First-principles data

crystal; space group; functional; net moment per formula unit [μB]
tetragonal Rh2NiCr; I4/mmm, No. 139; r²SCAN; 0.00
MnO; F-43m; r2SCAN+U; 0.00
orthorhombic NiPt2Co; Pmmm, No. 47; r²SCAN; 3.74
rhombohedral EuRa2B6O12; R-3, No. 148; r²SCAN; 7.00